First-principles data

r2SCAN run on orthorhombic Sc4Sn3Ge (scandium tin germanide) (Pmm2, No. 25) finished: cell volume = 181.3 Å³, number of formula units Z = 1, volume per atom = 22.66 Å³
r2SCAN+U run on tetragonal MnSnO4 (manganese tin oxide) (P-421m, No. 113) finished: unit cell volume (Z = 2) = 127.9 Å³, volume per atom = 10.66 Å³
SevenNet-0 (machine-learned potential) run on tetragonal ZrWO4 (zirconium tungsten oxide) (I41/amd, No. 141) finished: unit-cell volume = 267.8 Å³, number of formula units Z = 4
r2SCAN+rVV10 run on monoclinic SrSc2Po4 (P2/c, No. 13) finished: unit-cell volume = 500.2 Å³, number of formula units Z = 2
HISS run on orthorhombic La4ZnAg5 intermetallic (Amm2, No. 38) finished: unit cell volume = 533.0 Å³, number of atoms in the cell = 20, volume per atom = 26.65 Å³
PET-OMAD-S (machine-learned potential) run on SnSi2Ge3 (P3m1) finished: unit-cell volume = 141.0 Å³, number of atoms in the cell = 6
PBEsol run on triclinic AgZnGaSe3 (silver zinc gallium selenide) (P1, No. 1) finished: volume of the unit cell = 142.0 Å³, number of atoms in the cell = 6, volume per atom = 23.67 Å³
PBEsol run on tetragonal zinc diphosphide finished: conventional cell volume = 464.2 Å³, number of atoms in the cell = 24
r2SCAN+rVV10 run on tetragonal FeAl (iron monoaluminide) (P4/mmm, No. 123) finished: conventional cell volume = 25.00 Å³, number of atoms in the cell = 2
r2SCAN run on RuB2-type osmium diboride finished: unit cell volume = 54.88 Å³, number of atoms in the cell = 6
r2SCAN run on K2MnF6 (P63mc) finished: conventional cell volume = 257.4 Å³, number of formula units Z = 2
r2SCAN+rVV10 run on Mo2Co3Si Laves phase finished: volume of the conventional unit cell (12 atoms) = 140.9 Å³
r2SCAN run on orthorhombic ordered LaSe0.5S1.5 (Imm2, No. 44) finished: volume of the conventional unit cell = 327.2 Å³, number of atoms in the cell = 12
PBEsol run on monoclinic Cu3Al intermetallic (P21/m, No. 11) finished: unit cell volume (Z = 2) = 97.18 Å³
r2SCAN+rVV10 run on tetragonal RbNaCaCl4 (rubidium sodium calcium chloride) (P4122, No. 91) finished: unit cell volume (Z = 4) = 810.9 Å³, volume per atom = 28.96 Å³
HSE06+D3 run on La3AlS6 (Cmc21) finished: cell volume = 995.6 Å³, number of atoms in the cell = 40
r2SCAN run on monoclinic CuAlSi2As4 (Pc, No. 7) finished: unit cell volume = 337.6 Å³, number of formula units Z = 2, volume per atom = 21.10 Å³
PET-OMat-S (machine-learned potential) run on cubic TaMnNiAl intermetallic (F-43m, No. 216) finished: volume of the unit cell (Z = 4) = 214.2 Å³, volume per atom = 13.39 Å³
PET-MAD-S 1.6 (machine-learned potential) run on Sr7CaAs4 (R3m) finished: unit cell volume (hexagonal axes) = 1552 Å³, number of atoms in the cell = 36, volume per atom = 43.12 Å³
EAM (force field) run on TaWMo (P3m1) finished: cell volume = 49.32 Å³, number of atoms in the cell = 3
r2SCAN run on Mg2AlNbO6 (R3) finished: volume of the conventional unit cell (hexagonal axes) = 305.4 Å³, number of atoms in the cell = 30
r2SCAN+rVV10 run on orthorhombic Ag3AsS4 (silver thioarsenate) (Pmn21, No. 31) finished: volume of the unit cell = 348.8 Å³, number of formula units Z = 2
r2SCAN+rVV10 run on ZnScGaO4 (R3m) finished: unit cell volume (hexagonal axes) = 234.8 Å³, number of formula units Z = 3
PBEsol run on monoclinic CdZn3TeSe3 (Pm, No. 6) finished: unit cell volume = 200.2 Å³, number of formula units Z = 1
r2SCAN run on LaErS3 (P21/m) finished: unit-cell volume (40 atoms) = 941.2 Å³
PBEsol run on fcc copper finished: volume of the unit cell = 45.44 Å³, number of atoms in the cell = 4
MACE-MPA-0 (machine-learned potential) run on trigonal LaSnSbSe6 (P312, No. 149) finished: volume of the conventional unit cell (Z = 1) = 264.9 Å³
PBEsol run on orthorhombic MoCu intermetallic (Pmma, No. 51) finished: cell volume (4 atoms) = 53.45 Å³
r2SCAN run on Ba2Sr2ZnCd (Amm2) finished: cell volume = 506.7 Å³, number of formula units Z = 2
r2SCAN run on HP-bismuth oxide finished: volume of the unit cell (20 atoms) = 321.0 Å³, volume per atom = 16.05 Å³
PBEsol run on PtCo2Ge6 (Immm) finished: unit cell volume (Z = 2) = 282.5 Å³, volume per atom = 15.69 Å³
r2SCAN run on Ti3TaNb4Ru8 (P4mm) finished: cell volume V = 244.5 Å³, number of atoms in the cell = 16